Simulation summary

Y2Zn3Si (space group P3m1) by r2SCAN meta-GGA → unit-cell volume (Z = 1) 117.4 Å³